When InGaBi2 (P-4m2) (on the lattice of InGaSb2) is calculated with PBEsol, the calculated band gap is 0.00 eV.
When a Sr self-interstitial (Sr$_{\mathrm{i}}$) in Sr$_{2}$In$_{2}$O$_{5}$ (C2/m, #12) (defect formation energy minimized over growth conditions) is calculated with r2SCAN with HSE06 band edges (remark: further charges may be stable), the formation energy with Fermi level at valence band top (charge +2) is -1.35 eV.
When V$_{2}$B$_{3}$ (Cmcm, #63) is calculated with r²SCAN, the mean linear thermal expansion (1000 K) is 8.4 ppm/K and the mean linear thermal expansion (1300 K) is 8.6 ppm/K.
When KAuSe2 (P4/mbm) is calculated with AMSET without the carriers' screening of phonons (r2SCAN's bands fitted to HSE06's, with spin-orbit coupling), the share of polar phonons in the pure crystal's scattering of holes at 600 K is 96 %, the ratio of the best axis's peak power factor with holes at 600 K by AMSET to the worst axis's at that doping is 1.5, the peak power factor with holes at 600 K by AMSET along the best axis is 10.8 μW/(cm K²), the conductivity with 10¹⁹ holes per cm³ at 600 K by AMSET is 7 S/cm and the mobility with 10¹⁹ holes per cm³ at 600 K by AMSET is 4 cm²/(V s).
When Mg$_{6}$CoSn$_{2}$ (P-62m, #189) is calculated with r²SCAN, the formation energy is -0.05 eV per atom.
When La$_{3}$Co$_{2}$C$_{3}$ (P-62m, #189) is calculated with r²SCAN, the calculated band gap is 0.00 eV.
When NbNi$_{4}$In (Cmcm, #63) is calculated with r²SCAN, the plasma frequency is 3.10 eV, the rms Fermi velocity is 4.27 ×10⁵ m/s, the resistivity times mean free path is 23.2 ×10⁻¹⁶ Ω m², the lowest plasma frequency is 2.35 eV, the highest plasma frequency is 3.71 eV and the resistivity times mean free path along best axis is 16.4 ×10⁻¹⁶ Ω m².
When B on Si's site next to interstitial Cu in alpha-quartz SiO2 (P3221) is calculated with HSE06, the transition level above valence band (+1/0) is 2.69 eV and the transition level below conduction band (+1/0) is 5.09 eV.
When BiCuSCl$_{2}$ (Cmcm, #63) is calculated with r²SCAN, the mean Bader charge (Bi) is 1.52 e, the mean Bader charge (Cu) is 0.62 e, the mean Bader charge (S) is -0.82 e and the mean Bader charge (Cl) is -0.66 e.
We ran r²SCAN on PaReAl$_{2}$ (P2$_{1}$/m, #11) and found that its volume is 18.7 Å³ per atom.
When a neutral Sc-on-Al antisite in Sc2Pt3Al (R-3m) (24-atom cell, from the pure elements) is calculated with MACE-MPA-0 (machine-learned potential), the formation energy is 0.59 eV.
When BaAl$_{4}$As$_{2}$O$_{12}$ (I4/m, #87) (temperature: 600 K) is calculated with r²SCAN, the median free path (heat carriers) is 17 nm, the median speed (heat carriers) is 3.5 km/s and the median lifetime (heat carriers) is 5.7 ps.
We ran BLYP on Cu2GeSSe2 (Cmc21) (remark: doubtful: the gap is so narrow that the bands may be inverted) and found that its hole mass (harmonic mean over directions) is 1.632 m_e.
When Y$_{5}$Zr$_{3}$N$_{8}$ (R-3m, #166) is calculated with r²SCAN, the density is 6.39 g/cm³, the energy above competing phases is 4 meV/atom, the cohesive energy is 6.72 eV/atom and the states at Fermi level is 0.21 per eV per atom.
When MnPd$_{2}$As (Fm-3m, #225) is calculated with r²SCAN, the site moments (Mn) is 4.18 μB, the site moments (Pd) is 0.07 μB and the site moments (As) is -0.06 μB.
When valence-band holes in Sr$_{2}$GeO$_{4}$ (P2$_{1}$/c, #14) is calculated with HSE06 with spin–orbit coupling (remark: The holes are so heavy that they may hop rather than move in bands, which the calculation assumes), the Seebeck coefficient at 300 K (doping 1e+18 per cm³) is 778 μV/K, the Seebeck coefficient at 300 K (doping 1e+19 per cm³) is 579 μV/K, the Seebeck coefficient at 300 K (doping 1e+20 per cm³) is 380 μV/K and the Seebeck coefficient at 300 K (doping 1e+21 per cm³) is 176 μV/K.
When mobile electrons in ordered Mg$_{0.25}$Zn$_{0.75}$S (Pm, #6) is calculated with r2SCAN with spin–orbit coupling, the Seebeck coefficient at 900 K (doping 1e+18 per cm³) is -443 μV/K, the Seebeck coefficient at 900 K (doping 1e+19 per cm³) is -250 μV/K and the Seebeck coefficient at 900 K (doping 1e+20 per cm³) is -94 μV/K.
We ran r2SCAN+rVV10 shifted to the HSE06 gap on NaLi$_{2}$AsI$_{6}$ (R3, #146) and found that its refractive index at 589 nm (across c) is 2.68 and its refractive index at 589 nm (along c) is 2.66.
We ran r2SCAN with HSE06 band edges on a Sr-on-Zr antisite defect (SrZr) in Sr$_{2}$Zr$_{7}$O$_{16}$ (R-3, #148) (at (0.0, 0.37, 0.89), Wyckoff 18f, defect E$_{form}$ minimized over allowed chemical potentials) (remark: further charges may be stable) and found that its formation energy with Fermi level at valence band top (charge 0) is 5.30 eV, its formation energy with Fermi level at valence band top (charge -1) is 5.31 eV and its formation energy with Fermi level at valence band top (charge -2) is 6.52 eV.
We ran PET-OMat-S (machine-learned potential) on CuCd$_{2}$AlSe$_{4}$ (I-42m, #121) and found that its lowest optical phonon at the zone centre (negative if imaginary) is 49.24 cm⁻¹, its mean lattice thermal conductivity at 300 K is 3.069 W/(m K), its lattice thermal conductivity across the c axis at 300 K is 3.082 W/(m K), its lattice thermal conductivity along the c axis at 300 K is 3.042 W/(m K) and its mean lattice thermal conductivity at 300 K with a single isotope of each element is 3.092 W/(m K).
We ran LDA on Te-site Br (BrTe) (next to 3 Sc) in Sc$_{2}$GeSb$_{2}$Te$_{7}$ (P-3m1, #164) (1 in every 21 substituted) (remark: doubtful) and found that its net spin moment of the cell is 0.000 μB and its largest spin moment on one atom is 0.000 μB.
When NbOTe$_{4}$Cl$_{4}$ (P-1, #2) is calculated with r2SCAN+rVV10 shifted to the HSE06 gap, the calculated onset above band gap is 0.05 eV, the onset of direct absorption at 10 per μm is 1.85 eV, the direct absorption at 589 nm is 16 per μm and the efficiency of an ideal solar cell 0.5 μm thick by direct absorption is 31.4 %.
When NiAuSn (I4/mmm, #139) (uniaxial [100] strain of +1.5%) is calculated with PBEsol, the lowest optical phonon at the zone centre (negative if imaginary) is 55.65 cm⁻¹.
When 121Sb Mössbauer spectroscopy of Ti$_{4}$AuC$_{2}$Sb (P-6m2, #187) is calculated with r²SCAN, the isomer shift against InSb (Sb) is -0.16 mm/s, the quadrupole coupling (Sb) is 12.37 mm/s, the field gradient Vzz (Sb) is -28.2 ×10²¹ V/m² and the field gradient's asymmetry (Sb) is 0.00.